When GeSiO4 (space group P2_12_12, orthorhombic) is calculated with GGA-PBE, the volume of the unit cell is 104.3 Å³ and the number of formula units Z is 2. When zinc lead selenide (Zn2PbSe4) (space group I-4, tetragonal) is calculated with GGA-PBEsol, the volume of the unit cell (14 atoms) is 356.5 Å³. We ran GGA-PBEsol on zinc-blende ZnS (space group F-43m) and found that its volume of the unit cell (8 atoms) is 153.9 Å³. When intermetallic Ta3Nb2Bi (space group Cmmm, orthorhombic) is calculated with mBEEF, the volume of the unit cell (12 atoms) is 220.7 Å³. When Pt3S2Se4 (space group P3m1) is calculated with optB88-vdW, the volume of the unit cell (Z = 1) is 190.7 Å³ and the volume per atom is 21.19 Å³. We ran HSE on copper zinc tin sulfide (space group Pmn2_1, orthorhombic) and found that its volume of the unit cell (16 atoms) is 323.5 Å³ and its volume per atom is 20.22 Å³. We ran r²SCAN on Be5Te3Se2 (space group I-4m2, tetragonal) and found that its volume of the unit cell is 407.6 Å³ and its number of atoms in the cell is 20. When palmierite-type K2PbMo2O8 is calculated with MACE-MPA-0 (machine-learned potential), the volume of the unit cell (hexagonal axes, Z = 3) is 700.4 Å³. We ran PET-OMAD-S (machine-learned potential) on In2O (space group Pn-3m) and found that its volume of the unit cell (6 atoms) is 128.6 Å³. When intermetallic HfZrTi2Pd2 (space group I4/mmm, tetragonal) is calculated with r²SCAN, the volume of the unit cell is 427.5 Å³, the number of atoms in the cell is 24 and the volume per atom is 17.81 Å³. When intermetallic HfLiAu3Hg (space group Cm, monoclinic) is calculated with GGA-PBEsol, the volume of the unit cell (12 atoms) is 212.8 Å³. We ran r²SCAN on molybdenum palladium telluride (MoPd5Te) (space group P4/mmm, tetragonal) and found that its volume of the unit cell is 121.2 Å³ and its number of atoms in the cell is 7.